DFT results

Q: What does r2SCAN meta-GGA give for Fe3Si5Tm2 (P4/mnc, tetragonal)?
A: The minimum Fe–Si interatomic distance is 2.29 Å and the minimum Tm–Si interatomic distance is 2.72 Å.

Q: What does r2SCAN+rVV10 give for BaCaHgP2 (Cmc2_1, orthorhombic)?
A: The minimum Hg–P interatomic distance is 2.60 Å, the minimum Ca–P interatomic distance is 2.87 Å and the minimum Ba–P interatomic distance is 3.19 Å.

Task: estimate the r2SCAN+U result for Br5CuPuTl (C2/c, monoclinic).
Answer: minimum Cu–Br interatomic distance 2.43 Å, minimum Pu–Br interatomic distance 2.88 Å and minimum Tl–Br interatomic distance 3.29 Å

Task: estimate the r2SCAN+rVV10 result for K3Y3NpS8 (R-3m).
Answer: minimum Np–S interatomic distance 2.71 Å, minimum Y–S interatomic distance 2.75 Å and minimum K–S interatomic distance 3.18 Å

Task: estimate the r2SCAN meta-GGA result for Mg2NbRh2 (Cmmm).
Answer: minimum Nb–Rh interatomic distance 2.71 Å and minimum Mg–Rh interatomic distance 2.72 Å

Task: estimate the r2SCAN meta-GGA result for MnRuSi2 (P4/mmm, tetragonal).
Answer: minimum Mn–Si interatomic distance 2.41 Å and minimum Ru–Si interatomic distance 2.52 Å

Q: What does r2SCAN meta-GGA give for Zr2OsSi2 (P4/mbm)?
A: The first-neighbor distance r(Si–Si) is 2.42 Å, the minimum Os–Si interatomic distance is 2.46 Å and the minimum Zr–Si interatomic distance is 2.69 Å.

Q: What does r2SCAN meta-GGA give for Ca2NiSn2 (C2/m)?
A: The minimum Ni–Sn interatomic distance is 2.56 Å and the minimum Ca–Sn interatomic distance is 3.16 Å.

Q: What does r2SCAN meta-GGA give for F8Hg2RbY (C2/m, monoclinic)?
A: The minimum Hg–F interatomic distance is 2.21 Å, the minimum Y–F interatomic distance is 2.23 Å and the minimum Rb–F interatomic distance is 2.71 Å.

Task: estimate the r2SCAN meta-GGA result for CuLaRu (Imma, orthorhombic).
Answer: first-neighbor distance r(Cu–Cu) 2.55 Å, first-neighbor distance r(Ru–Ru) 2.67 Å and minimum La–Ru interatomic distance 3.05 Å

Q: What does r2SCAN meta-GGA give for In2Pd3S2 (R-3m, rhombohedral)?
A: The minimum Pd–S interatomic distance is 2.33 Å and the minimum Pd–In interatomic distance is 2.83 Å.

Q: What does r2SCAN+rVV10 give for C20H12AgN3O3 (P-1)?
A: The minimum C–H interatomic distance is 1.08 Å, the first-neighbor distance r(C–C) is 1.21 Å, the minimum O–N interatomic distance is 1.25 Å, the minimum C–N interatomic distance is 1.31 Å and the minimum Ag–N interatomic distance is 2.19 Å.